* orthorhombic PbZrO3 [Pbam], Pb 4f7/2 core level: DFT-HSE06 core-level binding energy referenced to the VBM 134.94 eV